First-principles data

We ran r2SCAN on orthorhombic Mg₂Cd₃Hg₃Se₈ [No. 16] and found that its conventional cell volume (16 atoms) is 455.5 Å³ and its volume per atom is 28.47 Å³.
We ran r2SCAN+U+rVV10 on orthorhombic Bi₂CoO₃(SO₄) [No. 57] and found that its unit-cell volume is 597.5 Å³ and its number of atoms in the cell is 44.
When tetragonal Ca(O₂)₂ [No. 140] is calculated with r2SCAN, the unit-cell volume is 257.2 Å³, the number of formula units Z is 4 and the volume per atom is 12.86 Å³.
We ran r2SCAN on tetragonal Pb₂CaNBi [No. 123] and found that its unit cell volume is 126.7 Å³ and its number of formula units Z is 1.
We ran HSE06 on orthorhombic CsO₂Cl [No. 63] and found that its unit cell volume (Z = 4) is 387.6 Å³.
We ran PBEsol on tetragonal RbK₂TeH [No. 123] and found that its cell volume V is 155.5 Å³, its number of formula units Z is 1 and its volume per atom is 31.10 Å³.
When monoclinic MnTaS₄ [No. 12] is calculated with r2SCAN+rVV10, the cell volume is 235.1 Å³ and the number of atoms in the cell is 12.
We ran HSE06 on WRu2 [P-1] and found that its unit cell volume (Z = 2) is 85.80 Å³ and its volume per atom is 14.30 Å³.